1. OsIn3 (space group P42/mnm): HSE06 conventional cell volume (Z = 4) 361.5 Å³, volume per atom 22.59 Å³
2. RuCoNi2Si8 (space group R3m): SevenNet-0 (machine-learned potential) conventional cell volume (hexagonal axes, Z = 3) 492.5 Å³
3. Pb2Cd4Se3Te3 (space group P3m1): LDA conventional cell volume 395.3 Å³, number of formula units Z 1
4. ZnMnTaVO6 (space group R3): r²SCAN conventional cell volume (hexagonal axes) 324.3 Å³, number of formula units Z 3
5. Ta3W5 (space group Im-3m): EAM (force field) conventional cell volume (16 atoms) 264.2 Å³
6. Ba2La2Se5 (space group Cmcm): r²SCAN+rVV10 conventional cell volume (36 atoms) 1207 Å³
7. Na2GeTeO6 (space group P-31c): HSE06+D3 conventional cell volume (20 atoms) 231.2 Å³
8. PZT 50/50 (Pb2ZrTiO6) (space group Fm-3m): r²SCAN conventional cell volume 530.1 Å³, number of atoms in the cell 40
9. Au4Bi4O4SeS3 (space group Imm2): SevenNet-l3i5 (machine-learned potential) conventional cell volume 603.7 Å³, number of atoms in the cell 32
10. Be3N2 (space group Pn-3m): r²SCAN conventional cell volume 66.50 Å³, number of formula units Z 2
11. AlBN2 (space group P3m1): PBE+D3 conventional cell volume 98.58 Å³, number of formula units Z 3, volume per atom 8.215 Å³
12. Fe3RuO6 (space group R3): r²SCAN+U conventional cell volume (hexagonal axes, Z = 3) 311.1 Å³
13. terbium manganite (TbMnO3) (space group Pnma): optB86b-vdW conventional cell volume 225.6 Å³, number of formula units Z 4
14. Sc4AsTe3 (space group Cmmm): r²SCAN+rVV10 conventional cell volume 385.1 Å³, number of formula units Z 2
15. Ti2NiCu (space group P4/nmm): EAM (force field) conventional cell volume (Z = 2) 116.3 Å³, volume per atom 14.54 Å³
16. Ru6Al5Pb (space group Cmmm): r²SCAN conventional cell volume 337.9 Å³, number of formula units Z 2, volume per atom 14.08 Å³
17. enargite-type copper selenophosphate: r²SCAN+D3 conventional cell volume 320.0 Å³, number of formula units Z 2
18. ZrTi2Cu (space group Immm): r²SCAN conventional cell volume (8 atoms) 139.1 Å³, volume per atom 17.39 Å³
19. MnP-type chromium phosphide: PBE conventional cell volume 97.36 Å³, number of formula units Z 4, volume per atom 12.17 Å³
20. BaAl2TiO6 (space group I-42m): PBEsol+U conventional cell volume (Z = 2) 211.2 Å³
21. Sc2Al3N5 (space group Imm2): PET-OMat-S (machine-learned potential) conventional cell volume 242.5 Å³, number of atoms in the cell 20
22. K2CAsPO7 (space group P21/m): r²SCAN conventional cell volume (24 atoms) 403.7 Å³, volume per atom 16.82 Å³
23. thallium indium disulfide (TlInS2) (space group I4/mcm): HSE06+D3 conventional cell volume (Z = 4) 390.4 Å³
24. SrAlAuS3 (space group Cmcm): MACE-MPA-0 (machine-learned potential) conventional cell volume (24 atoms) 534.3 Å³
25. Na2NiBr4 (space group Pbam): r²SCAN conventional cell volume (14 atoms) 353.6 Å³
26. Sc2S (space group P63/mmc): r²SCAN conventional cell volume (6 atoms) 124.4 Å³, volume per atom 20.73 Å³
27. CuFeP2O7 (space group C2): MACE-MPA-0 (machine-learned potential) conventional cell volume 252.8 Å³, number of formula units Z 2
28. Sc4CN (space group C2/m): PBEsol conventional cell volume (Z = 2) 195.3 Å³
29. Mg2Sn2SSe3 (space group Pmm2): MACE-MPA-0 (machine-learned potential) conventional cell volume 192.4 Å³, number of formula units Z 1
30. Ta6NbPdS (space group P4/nmm): rev-vdW-DF2 conventional cell volume (18 atoms) 309.1 Å³
31. Ti3Ga4 (space group Immm): PBEsol conventional cell volume 216.4 Å³, number of formula units Z 2
32. Pb2GeSi (space group P3m1): LDA conventional cell volume 221.7 Å³, number of atoms in the cell 8